r2SCAN run on BaCa6Mg [R-3m, #166] finished: reflectance (450 nm) = 64 %, reflectance (550 nm) = 69 %, reflectance (633 nm) = 73 %, reflectance (650 nm) = 74 %
r2SCAN+U+rVV10 run on BaCoCl4 [I4_1/amd, #141] finished: electron mass (in the ab plane) = 21 m_e
r2SCAN run on ScPd5Sn [P4/mmm, #123] finished: formation energy = -0.71 eV/atom
r2SCAN run on Ba4PtRe2O12 [C2/m, #12] finished: formation energy = -2.36 eV/atom
r2SCAN run on NaTaO2 [P63/mmc] finished: magnetic moment = 0.00 μB/atom
r2SCAN+rVV10 run on La4AsTeSe2 [P2/m, #10] finished: states at the Fermi level per eV per atom of its element (Se 4p) = 0.053
r2SCAN run on YMg2AgAu4 [R-3m, #166] finished: calculated band gap = 0.00 eV
r2SCANh run on ZnTiN2 [P3m1] finished: static dielectric constant = 205.1